When CaPdAl4 [No. 63] is calculated with DFT-r2SCAN, the palladium 4d occupation number per atom is 9.3, the barycentre of the filled part of the Pd 4d band referenced to the Fermi energy is -4.37 eV, the aluminum 3p occupation number per atom is 2.3 and the barycentre of the filled part of the Al 3p band referenced to the Fermi energy is -3.08 eV. When Li2UI6 [P-31c] is calculated with r²SCAN+rVV10, the uranium 6d occupation number per atom is 2.4, the uranium 5f occupation number per atom is 2.9, the band center ε_5f − E_VBM of occupied U states is -0.59 eV, the iodine 5p occupation number per atom is 5.3 and the band center ε_5p − E_VBM of occupied I states is -1.95 eV. We ran DFT-r2SCAN on La6Co3In [P21/m] and found that its lanthanum 5d occupation number per atom is 2.3, its barycentre of the filled part of the La 5d band referenced to the Fermi energy is -1.59 eV, its lanthanum 4f occupation number per atom is 0.2, its barycentre of the filled part of the La 4f band referenced to the Fermi energy is -1.29 eV, its cobalt 3d occupation number per atom is 8.0 and its barycentre of the filled part of the Co 3d band referenced to the Fermi energy is -1.50 eV. We ran DFT-r2SCAN on Zr8Sn4CN3 [No. 164] and found that its carbon 2p occupation number per atom is 3.2, its barycentre of the filled part of the C 2p band referenced to the Fermi energy is -3.45 eV, its nitrogen 2p occupation number per atom is 4.0 and its barycentre of the filled part of the N 2p band referenced to the Fermi energy is -5.50 eV. We ran DFT-r2SCAN on LaGeSbO6 [No. 149] and found that its oxygen 2p occupation number per atom is 4.9 and its band center ε_2p − E_VBM of occupied O states is -1.87 eV. When AgIn8Bi2 [No. 12] is calculated with DFT-r2SCAN, the bismuth 6s occupation number per atom is 1.7, the barycentre of the filled part of the Bi 6s band referenced to the Fermi energy is -10.67 eV, the bismuth 6p occupation number per atom is 3.1 and the barycentre of the filled part of the Bi 6p band referenced to the Fermi energy is -2.72 eV. When CaTi3O(PO4)3 [No. 11] is calculated with r²SCAN+U, the titanium 3d occupation number per atom is 2.1, the band center ε_3d − E_VBM of occupied Ti states is -3.37 eV, the phosphorus 3p occupation number per atom is 1.0, the band center ε_3p − E_VBM of occupied P states is -7.75 eV, the oxygen 2p occupation number per atom is 5.0 and the band center ε_2p − E_VBM of occupied O states is -5.40 eV. We ran DFT-r2SCAN on TiW2AlC2 [No. 194] and found that its titanium 3d occupation number per atom is 2.8, its barycentre of the filled part of the Ti 3d band referenced to the Fermi energy is -4.18 eV, its tungsten 5d occupation number per atom is 4.9, its barycentre of the filled part of the W 5d band referenced to the Fermi energy is -3.89 eV, its aluminum 3p occupation number per atom is 2.2 and its barycentre of the filled part of the Al 3p band referenced to the Fermi energy is -4.39 eV. We ran r²SCAN+rVV10 on Ga2PbAt6 [No. 146] and found that its gallium 4s occupation number per atom is 1.2, its band center ε_4s − E_VBM of occupied Ga states is -6.18 eV, its gallium 4p occupation number per atom is 1.8, its band center ε_4p − E_VBM of occupied Ga states is -4.05 eV, its lead 6s occupation number per atom is 2.0 and its band center ε_6s − E_VBM of occupied Pb states is -7.67 eV. When Ca2Ni4RhGe3 [P-4m2] is calculated with DFT-r2SCAN, the germanium 4p occupation number per atom is 3.3 and the barycentre of the filled part of the Ge 4p band referenced to the Fermi energy is -3.45 eV. We ran DFT-r2SCAN on Sc12Co6Zn [No. 204] and found that its scandium 3d occupation number per atom is 1.9, its barycentre of the filled part of the Sc 3d band referenced to the Fermi energy is -1.40 eV, its cobalt 3d occupation number per atom is 8.0, its barycentre of the filled part of the Co 3d band referenced to the Fermi energy is -1.93 eV, its zinc 3d occupation number per atom is 9.9 and its barycentre of the filled part of the Zn 3d band referenced to the Fermi energy is -6.69 eV. When Hg2CdBr6 [No. 12] is calculated with r²SCAN+rVV10, the mercury 5d occupation number per atom is 9.9, the band center ε_5d − E_VBM of occupied Hg states is -5.71 eV, the cadmium 4d occupation number per atom is 10, the band center ε_4d − E_VBM of occupied Cd states is -7.31 eV, the bromine 4p occupation number per atom is 5.5 and the band center ε_4p − E_VBM of occupied Br states is -1.59 eV. We ran r²SCAN+rVV10 on C7H7IN2O3 [No. 2] and found that its carbon 2p occupation number per atom is 2.6, its band center ε_2p − E_VBM of occupied C states is -5.61 eV, its hydrogen 1s occupation number per atom is 0.6, its band center ε_1s − E_VBM of occupied H states is -6.41 eV, its oxygen 2p occupation number per atom is 4.3 and its band center ε_2p − E_VBM of occupied O states is -4.32 eV. When C20H16N2O8 [No. 2] is calculated with r²SCAN+rVV10, the carbon 2p occupation number per atom is 2.6, the band center ε_2p − E_VBM of occupied C states is -4.82 eV, the hydrogen 1s occupation number per atom is 0.6, the band center ε_1s − E_VBM of occupied H states is -5.85 eV, the oxygen 2p occupation number per atom is 4.6 and the band center ε_2p − E_VBM of occupied O states is -3.82 eV. When CaAl2GeO6 [C2/c] is calculated with DFT-r2SCAN, the aluminum 3p occupation number per atom is 0.7, the band center ε_3p − E_VBM of occupied Al states is -3.53 eV, the germanium 4s occupation number per atom is 0.5, the band center ε_4s − E_VBM of occupied Ge states is -7.48 eV, the germanium 4p occupation number per atom is 1.0 and the band center ε_4p − E_VBM of occupied Ge states is -4.29 eV. When Ag6InAl [P4/mmm] is calculated with DFT-r2SCAN, the aluminum 3p occupation number per atom is 2.6 and the barycentre of the filled part of the Al 3p band referenced to the Fermi energy is -3.48 eV.